Within HSE, TiTa₃ (space group Immm, #71) (P = 8 GPa) is found to have a lowest ω_opt(Γ) (< 0 if imaginary) of 50.43 cm-1.